DFT results

HSE06 hybrid DFT gives BaCaIr2Ge6 (Amm2) a volume of the unit cell of 405.4 Å³ and a number of atoms in the cell of 20.